Computed values

According to r2SCANh, cubic Zn2Ge3O8 in P4_332, #212 has a volume of the unit cell (Z = 4) of 549.6 Å³.
At the r²SCAN level, cubic Hf6Co7Ga16 in Fm-3m, #225 shows a unit cell volume of 1694 Å³ and a number of atoms in the cell of 116.
According to DFT-LDA, cubic ordered Ba0.25Sr0.75Te in Pm-3m, #221 has a unit cell volume (8 atoms) of 291.1 Å³.
At the WC level, cubic TlRbHgTe in F-43m, #216 shows a conventional cell volume (Z = 4) of 536.4 Å³ and a volume per atom of 33.52 Å³.
At the GAM level, SrPtO3 in Cmcm shows a conventional cell volume (20 atoms) of 262.4 Å³.
At the rev-vdW-DF2 level, tetragonal CuInBi in I4mm, #107 shows a unit-cell volume of 138.3 Å³ and a number of formula units Z of 2.
At the r2SCAN+rVV10 level, orthorhombic Mg6AsPN2 in Imm2, #44 shows a unit-cell volume (Z = 2) of 291.2 Å³.
At the r²SCAN level, tetragonal Mn5GaSi in P4/nmm, #129 shows a unit-cell volume of 188.9 Å³ and a number of formula units Z of 2.
According to DFT-LDA, trigonal ScGaTe3 in P3m1, #156 has a conventional cell volume of 150.4 Å³ and a number of formula units Z of 1.
According to GGA-PBE, O1-lithium titanium disulfide has a unit cell volume of 64.53 Å³, a number of atoms in the cell of 4 and a volume per atom of 16.13 Å³.
At the r²SCAN level, hexagonal Ti2Cr2AlC3 in P6_3/mmc, #194 shows a volume of the unit cell (16 atoms) of 176.0 Å³.
At the GGA-PBEsol level, rhombohedral MgZnSSe in R3m, #160 shows a unit-cell volume (hexagonal axes) of 1078 Å³ and a number of formula units Z of 12.
According to vdW-DF, orthorhombic hafnium disulfide in Pca2_1, #29 has a unit cell volume of 247.5 Å³, a number of atoms in the cell of 12 and a volume per atom of 20.62 Å³.
At the HSE level, tetragonal RuCu8 in I4/mmm, #139 shows a conventional cell volume (Z = 2) of 219.2 Å³.
According to GGA-PBEsol, BiMoN2 in R-3m has a cell volume V (hexagonal axes, Z = 3) of 160.8 Å³ and a volume per atom of 13.40 Å³.
According to r2SCAN+rVV10, CsPbF3 in Pnma has a cell volume V of 435.8 Å³ and a number of formula units Z of 4.
According to r2SCAN+rVV10, rhombohedral calcium hydride bromide in R-3m, #166 has a unit cell volume (hexagonal axes, 18 atoms) of 403.4 Å³ and a volume per atom of 22.41 Å³.
At the DFT-LDA level, Zn2Cd2S2SeTe in Amm2 shows a conventional cell volume of 388.8 Å³, a number of formula units Z of 2 and a volume per atom of 24.30 Å³.
At the PBE+U level, trigonal CsNiSiO4 in P31c, #159 shows a cell volume (14 atoms) of 238.6 Å³ and a volume per atom of 17.04 Å³.
According to rMS-RPBEl, tetragonal Cr6ZnSi in P4/mmm, #123 (remark: doubtful) has a unit cell volume of 101.1 Å³ and a number of formula units Z of 1.
According to r2SCAN+U, TlCuTiF7 in P21 has a unit cell volume (20 atoms) of 280.8 Å³.
According to optB88-vdW, 1T-hafnium diselenide in P-3m1, #164 has a cell volume V of 76.31 Å³ and a number of formula units Z of 1.
According to PET-OMat-S (machine-learned potential), monoclinic Si5Ge in P2_1, #4 has a conventional cell volume (Z = 2) of 225.8 Å³ and a volume per atom of 18.82 Å³.
At the r²SCAN level, tetragonal ordered W0.75Mo0.25 in P4/mmm, #123 shows a unit-cell volume of 63.38 Å³, a number of atoms in the cell of 4 and a volume per atom of 15.85 Å³.